Calculations on NaTlCaCl6 (P-31c) with r²SCAN+rVV10 yield a hole effective mass in the ab plane of 20 m0 and a hole effective mass along c of 2.1 m0. Calculations on Na$_2$Cu$_2$Si$_4$O$_{11}$·2H$_2$O (P$\bar{1}$) with r²SCAN yield a hole effective mass along the b axis of 5.8 m0.